First-principles data

Crystal	Symmetry	Theory	Result
Nb2V5Cu3	P2/m	r²SCAN	total spin moment 0.00 μB/formula unit
La2Co3	Fdd2	r²SCAN	total magnetic moment 3.06 μB per formula unit
Na2GeTeO6	P-31c	HSE	net moment 0.00 μB/formula unit
NaTl2PO4	P21/m	r²SCAN	net magnetic moment 0.00 μB/formula unit